amorphous Ge38Te34Se28 was studied in r2SCAN+rVV10 (remark: a learned potential made the glass), where its gravimetric density equals 4.988 g/cm3, its E-modulus equals 21.667 GPa, its average number of nearest neighbors per atom equals 2.713, its mean bond length ⟨d⟩ equals 2.534 Å and its formation energy relative to the pure elements equals -0.054 eV per atom.